## CaV2B6 [Immm]
DFT (r2SCAN) results
cell volume V (18 atoms): 173.7 Å³